With DFT-PBEsol, we obtain for CoNiSi4 in R-3m a volume of the unit cell (hexagonal axes, 18 atoms) of 227.7 Å³.